crystal  space group  case  experiment  method  remark  result
ZrHg3Se2Cl6  P2_1/c  -  -  r2SCAN+rVV10  -  vibrational entropy (50 K) 106 J/(mol K); vibrational entropy (100 K) 226 J/(mol K); vibrational entropy (200 K) 395 J/(mol K); vibrational entropy (298 K) 506 J/(mol K); vibrational entropy (600 K) 710 J/(mol K); vibrational entropy (1000 K) 862 J/(mol K)
Sn2Co  I4/mcm  -  -  PBEsol+DMFT  -  electronic heat capacity coefficient γ 4.980 mJ/(mol K²)
Co2LaGeSi  I4mm  -  -  DFT-r2SCAN  -  energy above hull 1 meV/atom; cohesive energy 4.98 eV/atom; states at Fermi level 0.59 per eV per atom; unenhanced Sommerfeld coefficient 7.00 mJ/(mol K²); density 7.08 g/cm³
AlBeNa3Si2O8  P2_12_12  -  -  DFT-r2SCAN  -  isochoric heat capacity (50 K) 30 J/(mol K); isochoric heat capacity (100 K) 96 J/(mol K); isochoric heat capacity (200 K) 192 J/(mol K); isochoric heat capacity (298 K) 250 J/(mol K); isochoric heat capacity (600 K) 328 J/(mol K); isochoric heat capacity (1000 K) 356 J/(mol K)
HfPu3Rb4Se8  R-3m  -  -  r2SCAN+rVV10  -  energy above hull 10 meV/atom; cohesive energy 4.41 eV/atom; states at Fermi level 0.52 per eV per atom; unenhanced Sommerfeld coefficient 19.7 mJ/(mol K²); density 6.40 g/cm³; formation energy with spin-orbit coupling -1.711 eV/atom
NiV2In3Se6  P-62m  -  -  PBEsol+DMFT  -  electronic heat capacity coefficient γ 63.37 mJ/(mol K²)
InNbO2  R-3m  -  -  PBEsol+DMFT  -  electronic heat capacity coefficient γ 4.072 mJ/(mol K²)
Al3GaIr4  P4/mmm  -  -  DFT-r2SCAN  -  energy above hull 6 meV/atom; cohesive energy 6.15 eV/atom; states at Fermi level 0.20 per eV per atom; unenhanced Sommerfeld coefficient 3.76 mJ/(mol K²); density 14.12 g/cm³; formation energy with spin-orbit coupling -0.854 eV/atom
KPuN2  R-3m  -  -  DFT-r2SCAN  -  energy above hull 0.0 meV/atom; cohesive energy 4.33 eV/atom; states at Fermi level 0.36 per eV per atom; unenhanced Sommerfeld coefficient 3.36 mJ/(mol K²); density 7.65 g/cm³; formation energy with spin-orbit coupling -0.951 eV/atom
NiSr3Ba  Pmn2_1  -  -  r2SCAN+rVV10  -  energy above hull 56 meV/atom; cohesive energy 2.55 eV/atom; states at Fermi level 0.62 per eV per atom; unenhanced Sommerfeld coefficient 7.35 mJ/(mol K²); density 3.38 g/cm³
Au5Ir2Ba12  C2/m  -  -  DFT-r2SCAN  -  energy above hull 22 meV/atom; cohesive energy 3.44 eV/atom; states at Fermi level 0.61 per eV per atom; unenhanced Sommerfeld coefficient 27.4 mJ/(mol K²); density 6.24 g/cm³; formation energy with spin-orbit coupling -0.488 eV/atom
(001)-oriented Ni2PdP surface  Cmcm  6.5 Å film  -  PBEsol+DMFT  -  electronic heat capacity coefficient γ 5.108 mJ/(mol K²)
amorphous Ge25Sb15Se60  -  -  -  r2SCAN+rVV10  a learned potential made the glass  vibrational entropy at 300 K 5.02 k_B per atom; zero-point energy 25.7 meV/atom
In5CoY  P4/mmm  -  -  DFT-r2SCAN  -  energy above hull 1 meV/atom; cohesive energy 3.28 eV/atom; states at Fermi level 0.32 per eV per atom; unenhanced Sommerfeld coefficient 5.18 mJ/(mol K²); density 7.79 g/cm³
Nb2C  P-3m1  -  Nb2C (orthorhombic): Sommerfeld coefficient 0.84 mJ/(mol K²) (low-temperature specific heat)  PBEsol+DMFT  -  electronic heat capacity coefficient γ 2.928 mJ/(mol K²)
Rh4NiNb4  I4/mmm  -  -  DFT-r2SCAN  -  energy above hull 53 meV/atom; cohesive energy 6.18 eV/atom; states at Fermi level 0.99 per eV per atom; unenhanced Sommerfeld coefficient 21.06 mJ/(mol K²); density 10.24 g/cm³
Fe2WTa3  P4/mmm  -  -  PBEsol+DMFT  -  electronic heat capacity coefficient γ 21.660 mJ/(mol K²)
amorphous Nb51W22Ti20Si7 oxide  -  -  -  r2SCAN+rVV10  a learned potential made the glass  vibrational entropy at 300 K 2.35 k_B per atom; zero-point energy 75.0 meV/atom
KPuO5C  P6_3/mmc  -  -  DFT-r2SCAN  -  vibrational entropy (50 K) 20.8 J/(mol K); vibrational entropy (100 K) 60.8 J/(mol K); vibrational entropy (200 K) 130.4 J/(mol K); vibrational entropy (298 K) 182.4 J/(mol K); vibrational entropy (600 K) 292.0 J/(mol K); vibrational entropy (1000 K) 384.8 J/(mol K)
Ti4Zn5Al2  P2/m  -  -  DFT-r2SCAN  -  energy above hull 107 meV/atom; cohesive energy 3.26 eV/atom; states at Fermi level 0.45 per eV per atom; unenhanced Sommerfeld coefficient 11.6 mJ/(mol K²); density 5.53 g/cm³
Zn6PdTi5  Immm  -  -  DFT-r2SCAN  -  energy above hull 64 meV/atom; cohesive energy 3.30 eV/atom; states at Fermi level 0.52 per eV per atom; unenhanced Sommerfeld coefficient 14.8 mJ/(mol K²); density 6.76 g/cm³
LiKO  Cmce  -  -  DFT-r2SCAN  -  vibrational entropy (50 K) 7.2 J/(mol K); vibrational entropy (100 K) 23.1 J/(mol K); vibrational entropy (200 K) 51.3 J/(mol K); vibrational entropy (298 K) 73.5 J/(mol K); vibrational entropy (600 K) 120.0 J/(mol K); vibrational entropy (1000 K) 156.9 J/(mol K)
SnPt6Te2  I4mm  -  -  DFT-r2SCAN  -  energy above hull 116 meV/atom; cohesive energy 4.88 eV/atom; states at Fermi level 0.32 per eV per atom; unenhanced Sommerfeld coefficient 6.84 mJ/(mol K²); density 14.89 g/cm³; formation energy with spin-orbit coupling -0.176 eV/atom
GaRhBa  P2_13  -  -  DFT-r2SCAN  -  energy above hull 59 meV/atom; cohesive energy 4.03 eV/atom; states at Fermi level 0.58 per eV per atom; unenhanced Sommerfeld coefficient 4.08 mJ/(mol K²); density 6.57 g/cm³
SnAgSr2  P4/mmm  -  -  DFT-r2SCAN  -  energy above hull 87 meV/atom; cohesive energy 2.94 eV/atom; states at Fermi level 0.44 per eV per atom; unenhanced Sommerfeld coefficient 4.12 mJ/(mol K²); density 5.31 g/cm³; formation energy with spin-orbit coupling -0.506 eV/atom
Ag8BaSe6  R-3  -  -  r2SCAN+rVV10  -  energy above hull 109 meV/atom; cohesive energy 3.24 eV/atom; states at Fermi level 0.72 per eV per atom; unenhanced Sommerfeld coefficient 25.3 mJ/(mol K²); density 6.66 g/cm³
Fe2NiSe4  Cm  -  -  DFT-r2SCAN  -  energy above hull 84 meV/atom; cohesive energy 3.76 eV/atom; states at Fermi level 0.45 per eV per atom; unenhanced Sommerfeld coefficient 7.35 mJ/(mol K²); density 6.23 g/cm³
AlNi3  Fm-3m  -  AlNi3 (Cu3Au type, Pm-3m): Sommerfeld coefficient 26 mJ/(mol K²)  PBEsol+DMFT  -  electronic heat capacity coefficient γ 7.140 mJ/(mol K²)
SnMgAg2Te4  I-4  -  -  r2SCAN+rVV10  -  isochoric heat capacity (50 K) 100.0 J/(mol K); isochoric heat capacity (100 K) 154.4 J/(mol K); isochoric heat capacity (200 K) 184.8 J/(mol K); isochoric heat capacity (298 K) 192.8 J/(mol K); isochoric heat capacity (600 K) 197.6 J/(mol K); isochoric heat capacity (1000 K) 199.2 J/(mol K)
Al16Ni3Y4  P4/mmm  -  -  DFT-r2SCAN  -  energy above hull 35 meV/atom; cohesive energy 4.33 eV/atom; states at Fermi level 0.23 per eV per atom; unenhanced Sommerfeld coefficient 12.4 mJ/(mol K²); density 3.98 g/cm³
Cu4Ni  -  (110)-oriented slab, about 8 Å thick ({210} on the underlying cubic axes), with Ru for the outermost Cu  -  PBEsol+DMFT  -  electronic heat capacity coefficient γ 81.45 mJ/(mol K²)
Y2CoS2O14Te2  P-1  -  -  r2SCAN+U  -  vibrational entropy (50 K) 34 J/(mol K); vibrational entropy (100 K) 118 J/(mol K); vibrational entropy (200 K) 279 J/(mol K); vibrational entropy (298 K) 414 J/(mol K); vibrational entropy (600 K) 708 J/(mol K); vibrational entropy (1000 K) 956 J/(mol K)